Computed values

We ran r2SCAN+U on the Cr1 F3 (11-20) surface (#167) and found that its surface energy is 1.16 J/m². We ran DFT-r2SCAN on the B-B pair (BGe–BGe) in zinc-blende Si0.5Ge0.5 (#216) (ordered alloy) and found that its lowest energy found relative to the nearest pair (charge -2, 5.55 Å apart) is -0.21 eV.